Calculated properties

r2SCAN+rVV10 shifted to the HSE06 gap gives NpBa2Rb3S6 [No. 12] a calculated onset above band gap of 0.53 eV, an onset of direct absorption at 10 per μm of 2.76 eV, a direct absorption at 589 nm of 0.11 per μm and an efficiency of an ideal solar cell 0.5 μm thick by direct absorption of 14.1 %.
r²SCAN predicts that Li2Ca2Cu15 [R-3m] has a lowest plasma frequency of any direction of 4.99 eV, a highest plasma frequency of any direction of 5.90 eV, a plasma frequency along a of 4.99 eV, a plasma frequency along b of 4.99 eV, a plasma frequency along c of 5.90 eV and a root-mean-square Fermi velocity of 6.84 10⁵ m/s.
r2SCAN shifted to the HSE06 gap predicts that CdCsAsO4 [No. 11] has a refractive index at 589 nm (along b) of 1.73, a refractive index at 589 nm (at 30° from c) of 1.73 and a refractive index at 589 nm (at 12° from a) of 1.78.
r²SCAN gives ULi3S4 [No. 139] a bulk over shear modulus of 1.50, a longitudinal sound speed of 4.84 km/s, a transverse sound speed of 2.87 km/s, a mean sound speed of 3.18 km/s, a Debye temperature of 357 K and a minimum lattice thermal conductivity of 0.83 W/(m K).
r²SCAN predicts that Sr2CdZnO2S2 [P3m1] has an energy above hull of 4 meV/atom, a cohesive energy of 4.19 eV/atom and a density of 4.57 g/cm³.
r²SCAN gives interfacial Bi occupying As or P lattice sites in the In0.5Al0.5As/InP(001) heterostructure (1.43×10¹⁴ cm⁻²) an energy relative to the main interface site (in place of P, in the interior of InP) of 0.03 eV, an energy relative to the main interface site (in place of P, in the sixth atomic layer of InP) of 0.03 eV, an energy relative to the main interface site (in place of P, in the fourth atomic layer of InP) of 0.03 eV, an energy relative to the main interface site (in place of P, in the second atomic layer of InP) of 0.00 eV, an energy relative to the main interface site (in place of As, in the first atomic layer of In0.5Al0.5As) of 0.05 eV and an energy relative to the main interface site (in place of As, in the interior of In0.5Al0.5As) of 0.10 eV.
r²SCAN gives Cr3Ni12Cu [P4/mmm] a states at the Fermi level of 1.01 per eV per atom.
r²SCAN gives Ga5CuTi4 [No. 83] a reflectance (450 nm) of 49 %, a reflectance (550 nm) of 50 %, a reflectance (633 nm) of 52 % and a reflectance (650 nm) of 52 %.
r2SCAN shifted to the HSE06 gap gives PuLa2O6 [No. 71] a refractive index at long wavelengths of 2.41, an electronic permittivity of 5.82, a refractive index at 589 nm of 2.71, a birefringence at long wavelengths of 0.106, a birefringence at 589 nm of 0.141 and an onset of direct absorption at 1 per μm of 1.96 eV.
r²SCAN predicts that a (101)-oriented Ga3Co4Ta surface [No. 139] (outermost layer a half layer of Ga, subsurface Co, Ga, Co and Ta) has a tensile surface stress averaged over directions of 2.5 N/m.
r2SCAN+rVV10 gives Cs2GeBr2Cl4 [No. 139] a bulk over shear modulus of 1.84, a longitudinal sound speed of 2.62 km/s, a transverse sound speed of 1.47 km/s, a mean sound speed of 1.64 km/s, a Debye temperature of 156 K and a minimum lattice thermal conductivity of 0.32 W/(m K).
optB88-vdW predicts that Au4Al3 [I4/mmm] has a density of states within about 0.2 eV of the Fermi level of 0.220 states/eV per atom.